Simulation summary

| Compound | Space group | Theory | Result |
|---|---|---|---|
| Rb2MgSiO4 | I-4, no. 82 | r²SCAN | unit cell volume 252.8 Å³; number of atoms in the cell 16 |
| ThRuSi3 (thorium ruthenium silicide) | I4mm, no. 107 | r2SCAN+rVV10 | unit cell volume 175.7 Å³; number of formula units Z 2; volume per atom 17.57 Å³ |
| ordered Sn1.5Ge1.5Cl8 | P1, no. 1 | r2SCAN+rVV10 | conventional cell volume (22 atoms) 572.0 Å³ |
| SrCaO2 (strontium calcium oxide) | R-3m, no. 166 | PET-OMat-S+D3(BJ) (machine-learned potential) | volume of the unit cell (hexagonal axes) 185.1 Å³; number of formula units Z 3 |
| Ca-Pt-Sn compound CaPt2Sn | P4/mmm, no. 123 | r²SCAN | volume of the unit cell (Z = 1) 76.21 Å³; volume per atom 19.05 Å³ |
| FeAlMoO6 (iron aluminum molybdenum oxide) | Immm, no. 71 | GGA-PBE | volume of the conventional unit cell (36 atoms) 1020 Å³; volume per atom 28.34 Å³ |
| Sc-Ru-Pd compound Sc3RuPd2 | P4/mmm, no. 123 | r²SCAN | volume of the conventional unit cell 104.3 Å³; number of formula units Z 1 |
| HgAsP | R3m, no. 160 | GGA-PBEsol | cell volume (hexagonal axes, 9 atoms) 214.7 Å³; volume per atom 23.85 Å³ |
| CoF2 | P42/mnm | MACE-MPA-0 (machine-learned potential) | volume of the conventional unit cell (Z = 2) 74.66 Å³ |
| α-NSe | - | DFT-LDA | unit cell volume 526.3 Å³; number of formula units Z 16; volume per atom 16.45 Å³ |
| Al3Ga2P2As3 | Cm | r²SCAN | unit cell volume 436.2 Å³; number of formula units Z 2 |
| cubic Laves phase HfCo2 | - | r²SCAN | volume of the unit cell 327.1 Å³; number of formula units Z 8 |